Computed values

cubic ZnCuPt2 (Fm-3m) by HSEsol => unit cell volume (16 atoms) 214.3 Å³
orthorhombic Co4V3Ge2Si2 (Immm) by r2SCAN+rVV10 => unit cell volume (22 atoms) 268.8 Å³, volume per atom 12.22 Å³